## CaAl2Si2-type Cd2BaAs2 in P-3m1, valence-band holes
r2SCAN+SOC results
remark: The undoped crystal's own electrons and holes change the coefficient by 10 μV/K or more up to 10¹⁹ per cm³ at 900 K, and the second set's often at heavier doping and lower temperature too. Those values hang on the gap, and on giving electrons and holes the same relaxation time. r2SCAN usually makes a gap too narrow. HSE06 gives these bands a gap of 0.88 eV
highest power factor over relaxation time (with a coefficient of at least 100 microvolt per K, 300 K): 5.1 ×10¹⁰ W/(m K² s)
highest power factor over relaxation time (with a coefficient of at least 100 microvolt per K, 600 K): 22 ×10¹⁰ W/(m K² s)

## GeSi2S6 in C2/c, mobile electrons
HSE06+SOC results
highest power factor over relaxation time (with a coefficient of at least 100 microvolt per K, 300 K): 7.2 ×10¹⁰ W/(m K² s)

## InBaGeF in P4/nmm, valence-band holes
r2SCAN+SOC results
remark: The undoped crystal's own electrons and holes change the coefficient by 10 μV/K or more up to 10²⁰ per cm³ at 300 K, up to 10²¹ at 600 K and up to 10²¹ at 900 K, and the second set's often at heavier doping and lower temperature too. Those values, of which some even have their sign reversed, hang on the overlap, and on giving electrons and holes the same relaxation time. r2SCAN can close a real gap. HSE06 gives these bands no gap
highest power factor over relaxation time (600 K): 8.9 ×10¹⁰ W/(m K² s)
highest power factor over relaxation time (900 K): 7.8 ×10¹⁰ W/(m K² s)

## LiB2N2H11 in P21/c, holes
r2SCAN+SOC results
highest power factor over relaxation time (300 K): 17 ×10¹⁰ W/(m K² s)
highest power factor over relaxation time (600 K): 30 ×10¹⁰ W/(m K² s)
highest power factor over relaxation time (900 K): 34 ×10¹⁰ W/(m K² s)